Computed values

NpP (space group #194) by PBEsol => magnetic moment 1.84 μ_B/atom
Y3Ga5O12 (space group Ia-3d) by r²SCAN => magnetic moment 0.00 μ_B/atom
wurtzite SiC by r²SCANh => magnetic moment 0.00 μ_B/atom
Na<sub>3</sub>GdI<sub>6</sub> (space group #5) by r²SCAN+rVV10 => magnetic moment 0.70 μ_B/atom